{"formula": "C30H26Co3O16", "sg": "P-1", "xc": "r2SCAN+rVV10", "monolayer total magnetic moment [μB per formula unit]": 3, "monolayer thickness between outermost atomic centers [Å]": 15.35, "interlayer d-spacing of the bulk [Å]": 11.46, "min. interlayer contact length [Å]": 2.35}
{"formula": "NiSe₄V", "sg": "P2/m", "xc": "r2SCAN+rVV10", "monolayer total magnetic moment [μB per formula unit]": 1.34, "monolayer thickness between outermost atomic centers [Å]": 2.93, "interlayer d-spacing of the bulk [Å]": 5.93, "min. interlayer contact length [Å]": 3.62}